First-principles data

CdRb4Br6 [R-3c] was studied in r²SCAN and r²SCAN+rVV10, where its ε_inf equals 2.83, its vibrational part of the static dielectric constant equals 2.94, its optical index n equals 1.68, its n_max − n_min equals 0.001, its electronic zero-frequency reflectivity R(0) equals 0.065 and its α_e equals 35.3 Å³ per formula unit.